DFT results

When Sb4Te3S3 (space group Pmc21, no. 26) is calculated with r2SCAN with independent particles and HSE06's gap, at long wavelengths, the Δn(ω→0) in the IPA is 0.547 and the zero-frequency IPA refractive index n(0) is 4.08.